* Sr2V0.25Ru0.75O4 in I4/mmm, No. 139, random alloy: r2SCAN+U (remark: One of its two starts of the spins gave no result, and may have been far lower, so its energies are only upper limits) mixing energy 1.7 meV/atom, interaction parameter 0.062 eV per shared site, net spin moment 0.00 μB/atom, density 5.73 g/cm³, volume above Vegard's law -0.5 %
* MgZnTe (48.9% Mg) in F-43m, No. 216, random alloy: r2SCAN+rVV10 mixing energy 16.6 meV/atom, interaction parameter 0.133 eV per shared site, density 4.69 g/cm³, volume above Vegard's law 0.0 %
* (Lu0.65Sc0.35)2Si2O7 in C2/m, No. 12, random alloy: r2SCAN meta-GGA mixing energy 3.2 meV/atom, interaction parameter 0.078 eV per shared site, density 5.30 g/cm³, volume above Vegard's law -0.1 %
* GdTa0.875Nb0.125O4 in C2/c, No. 15, random alloy: r2SCAN meta-GGA mixing energy 0.1 meV/atom, interaction parameter 0.007 eV per shared site, net spin moment 0.00 μB/atom, density 8.56 g/cm³, volume above Vegard's law 0.0 %
* Mg0.35Zn0.65WO4 in P2/c, No. 13, random alloy: r2SCAN meta-GGA mixing energy -0.3 meV/atom, interaction parameter -0.007 eV per shared site, density 7.55 g/cm³, volume above Vegard's law 0.0 %
* SiSn (3.3% Sn) in Fd-3m, No. 227, random alloy: r2SCAN meta-GGA mixing energy 20.0 meV/atom, interaction parameter 0.622 eV per shared site, density 2.51 g/cm³, volume above Vegard's law -0.1 %
* BeS0.754Se0.246 in F-43m, random alloy: r2SCAN meta-GGA mixing energy 10.1 meV/atom, interaction parameter 0.109 eV per shared site, density 2.90 g/cm³, volume above Vegard's law 0.0 %
* Mo0.75Sn0.25Ni3 in Pmmn, random alloy: r2SCAN meta-GGA mixing energy 13.7 meV/atom, interaction parameter 0.293 eV per shared site, density 9.78 g/cm³, volume above Vegard's law 0.0 %
* (Ni0.875Mg0.125)2V2O7 in P21/c, No. 14, random alloy: r2SCAN+U mixing energy 0.0 meV/atom, interaction parameter 0.001 eV per shared site, density 4.28 g/cm³, volume above Vegard's law -0.1 %
* Ni2Ge0.5Fe0.5O4 in Fd-3m, No. 227, random alloy: r2SCAN+U mixing energy 2.5 meV/atom, interaction parameter 0.071 eV per shared site, net spin moment 0.14 μB/atom, density 5.81 g/cm³, volume above Vegard's law 0.1 %
* Hf0.486Zr0.514S2 in P-3m1, No. 164, random alloy: r2SCAN+rVV10 mixing energy 0.6 meV/atom, interaction parameter 0.007 eV per shared site, density 4.84 g/cm³, volume above Vegard's law -0.1 %
* Ga1.958Dy0.042O3 in C2/m, random alloy: r2SCAN meta-GGA mixing energy 6.6 meV/atom, interaction parameter 0.808 eV per shared site, density 5.99 g/cm³, volume above Vegard's law 0.4 %
* Cr2Ga0.5Ge0.5C in P63/mmc, No. 194, random alloy: r2SCAN meta-GGA mixing energy -2.1 meV/atom, interaction parameter -0.034 eV per shared site, net spin moment 0.00 μB/atom, density 6.59 g/cm³, volume above Vegard's law -0.8 %
* CuW0.125Mo0.875O4 in P-1, No. 2, random alloy: r2SCAN meta-GGA mixing energy 0.2 meV/atom, interaction parameter 0.013 eV per shared site, net spin moment 0.00 μB/atom, density 5.84 g/cm³, volume above Vegard's law -0.1 %
* Hf0.762Mo0.238S2 in P-3m1, No. 164, random alloy: r2SCAN+rVV10 mixing energy 35.6 meV/atom, interaction parameter 0.589 eV per shared site, net spin moment 0.10 μB/atom, density 5.75 g/cm³, volume above Vegard's law 1.0 %
* Mn0.75Sc0.25Pd in P4/mmm, No. 123, random alloy: r2SCAN meta-GGA mixing energy 34.3 meV/atom, interaction parameter 0.366 eV per shared site, density 8.52 g/cm³, volume above Vegard's law -0.2 %
* PdSSe in Pbca, No. 61, random alloy: r2SCAN+rVV10 mixing energy 11.6 meV/atom, interaction parameter 0.070 eV per shared site, density 5.85 g/cm³, volume above Vegard's law 0.6 %
* Ba0.65Ca0.35WO4 in C2/c, No. 15, random alloy: r2SCAN meta-GGA mixing energy 21.6 meV/atom, interaction parameter 0.570 eV per shared site, density 6.28 g/cm³, volume above Vegard's law 0.3 %
* GdTi0.875Al0.125O3 in Pnma, random alloy: r2SCAN+U mixing energy 7.2 meV/atom, interaction parameter 0.330 eV per shared site, net spin moment 1.22 μB/atom, density 7.11 g/cm³, volume above Vegard's law 0.3 %
* Fe0.5V0.5Pd3 in Pm-3m, No. 221, random alloy: r2SCAN meta-GGA mixing energy -0.2 meV/atom, interaction parameter -0.004 eV per shared site, net spin moment 0.73 μB/atom, density 10.71 g/cm³, volume above Vegard's law -0.3 %
* Lu0.75Bi0.25VO4 in I41/amd, No. 141, random alloy: r2SCAN meta-GGA mixing energy 4.9 meV/atom, interaction parameter 0.157 eV per shared site, density 6.29 g/cm³, volume above Vegard's law 0.0 %
* CdZnSe (63.6% Cd) in P63mc, No. 186, random alloy: r2SCAN+rVV10 mixing energy 10.1 meV/atom, interaction parameter 0.088 eV per shared site, density 5.55 g/cm³, volume above Vegard's law -0.3 %
* Ca(Au0.75Zn0.25)2 in Imma, No. 74, random alloy: r2SCAN meta-GGA mixing energy -59.8 meV/atom, interaction parameter -0.478 eV per shared site, density 9.35 g/cm³, volume above Vegard's law -0.6 %
* In0.375Ga0.625Se in R3m, random alloy: r2SCAN+rVV10 mixing energy 12.6 meV/atom, interaction parameter 0.107 eV per shared site, density 5.22 g/cm³, volume above Vegard's law 0.2 %
* CdZnSe (50% Cd) in P63mc, No. 186, random alloy: r2SCAN+rVV10 mixing energy 11.8 meV/atom, interaction parameter 0.094 eV per shared site, density 5.52 g/cm³, volume above Vegard's law -0.3 %
* Sn0.625Mn0.375S in Pnma, random alloy: r2SCAN+rVV10 (remark: The cell didn't keep the structure that is given, since its atoms moved up to 1.2 Å from their sites and it was strained by 8%, so its values are those of a distorted form) mixing energy 96.7 meV/atom, interaction parameter 0.825 eV per shared site, net spin moment 0.00 μB/atom, density 4.54 g/cm³, volume above Vegard's law 8.5 %
* Mo0.75V0.25O2 in P42/mnm, No. 136, random alloy: r2SCAN+U mixing energy 9.5 meV/atom, interaction parameter 0.152 eV per shared site, net spin moment 0.58 μB/atom, density 5.80 g/cm³, volume above Vegard's law 0.1 %
* Hf0.938Mo0.062O2 in P21/c, No. 14, random alloy: r2SCAN meta-GGA mixing energy 4.6 meV/atom, interaction parameter 0.234 eV per shared site, net spin moment 0.04 μB/atom, density 9.90 g/cm³, volume above Vegard's law 0.1 %
* Ba3VAsO8 in R-3m, No. 166, random alloy: r2SCAN meta-GGA mixing energy -0.6 meV/atom, interaction parameter -0.016 eV per shared site, density 5.37 g/cm³, volume above Vegard's law 0.0 %
* YNb0.35Ta0.65O4 in C2/c, No. 15, random alloy: r2SCAN meta-GGA mixing energy 0.3 meV/atom, interaction parameter 0.007 eV per shared site, density 6.83 g/cm³, volume above Vegard's law 0.0 %
* Cu2MgSiSe2.5S1.5 in Pmn21, random alloy: r2SCAN meta-GGA mixing energy 7.6 meV/atom, interaction parameter 0.065 eV per shared site, density 4.27 g/cm³, volume above Vegard's law -0.1 %
* Cu2ZnGeS2.5Se1.5 in I-42m, No. 121, random alloy: r2SCAN meta-GGA mixing energy 7.3 meV/atom, interaction parameter 0.062 eV per shared site, density 4.89 g/cm³, volume above Vegard's law -0.1 %